Simulation summary

MoNi2Ga [P4/mmm], on the lattice of MoNi2Al
functional: GGA-PBEsol
(ρλ)_c: 9.572 10⁻¹⁶ Ω m²